DFT results

r2SCAN gives Ca3Au4P2 [C2/m] a unit cell volume (18 atoms) of 384.8 Å³.

PET-MAD-S 1.6 (machine-learned potential) predicts that CdPbSe2 [P-4m2] has a unit cell volume of 136.3 Å³ and a number of formula units Z of 1.

r²SCAN+U predicts that LiCuMnCl$_{4}$ [Imma, No. 74] has a unit-cell volume of 557.8 Å³ and a number of atoms in the cell of 28.

r2SCAN predicts that In2BiSbO8 [Immm] has a unit-cell volume of 307.4 Å³, a number of formula units Z of 2 and a volume per atom of 12.81 Å³.

PBEsol predicts that SnPbZr$_{2}$O$_{6}$ [Pmm2, No. 25] has a unit-cell volume (10 atoms) of 143.1 Å³.

PBEsol gives Pt10InPb [Pmmm] a volume of the conventional unit cell (12 atoms) of 191.1 Å³.

r2SCAN gives Pt3Cu7 [C2/m] a volume of the conventional unit cell of 254.4 Å³, a number of atoms in the cell of 20 and a volume per atom of 12.72 Å³.

r²SCAN+U+rVV10 predicts that K$_{3}$Fe$_{8}$F$_{24}$ [Pm$\bar{3}$m, No. 221] has a conventional cell volume (Z = 1) of 497.0 Å³.

HSE06 gives BaHg$_{2}$ [Imma, No. 74] a unit cell volume (12 atoms) of 383.4 Å³.

r2SCAN predicts that Mg$_{3}$Y$_{3}$RhAgZn [P$\bar{6}$, No. 174] has a volume of the conventional unit cell of 201.0 Å³ and a number of atoms in the cell of 9.

LAK predicts that VMoN$_{2}$ [P$\bar{3}$m1, No. 164] has a cell volume (4 atoms) of 38.38 Å³.

r2SCAN predicts that Li2GeS3 [Cmc21] has a unit cell volume of 485.3 Å³ and a number of formula units Z of 4.

PBEsol gives HfPb$_{2}$ [P2$_{1}$/m, No. 11] a conventional cell volume of 146.7 Å³ and a number of atoms in the cell of 6.

SevenNet-0 (machine-learned potential) predicts that Ni7PtSn8 [P-3m1] has a volume of the conventional unit cell of 287.7 Å³ and a number of formula units Z of 1.

r²SCAN+SOC predicts that TlYbBr$_{3}$ [Pm$\bar{3}$m, No. 221] has a volume of the unit cell (5 atoms) of 172.9 Å³ and a volume per atom of 34.58 Å³.

optB86b-vdW gives Pt$_{2}$Bi$_{3}$Sb [P2$_{1}$, No. 4] a conventional cell volume (Z = 2) of 302.6 Å³.

PET-OMAD-S (machine-learned potential) gives MoP (molybdenum phosphide) [I4$_{1}$md, No. 109] a conventional cell volume (8 atoms) of 113.2 Å³.

r2SCAN gives Cu2InGaTe4 [I-4] a conventional cell volume (16 atoms) of 461.0 Å³.

MACE-MPA-0 (machine-learned potential) gives AuPt$_{2}$CoGe$_{2}$ [P$\bar{6}$m2, No. 187] a conventional cell volume (Z = 1) of 91.08 Å³ and a volume per atom of 15.18 Å³.

PET-OMAD-S (machine-learned potential) gives ordered PbS$_{0.8}$Se$_{0.2}$ [I4/mmm, No. 139] a cell volume V (20 atoms) of 525.8 Å³.

LDA gives IrSi$_{2}$ [I4/mcm, No. 140] a unit cell volume (Z = 4) of 168.5 Å³.

r²SCAN+rVV10 gives CsIn$_{2}$SbAs [R$\bar{3}$m, No. 166] a unit-cell volume (hexagonal axes, 30 atoms) of 1048 Å³ and a volume per atom of 34.95 Å³.

PBE predicts that GdHg [Pm$\bar{3}$m, No. 221] has a unit cell volume of 53.46 Å³, a number of formula units Z of 1 and a volume per atom of 26.73 Å³.

r²SCAN+rVV10 gives Th2NiAs2Po4 [Amm2] a volume of the unit cell of 505.6 Å³ and a number of atoms in the cell of 18.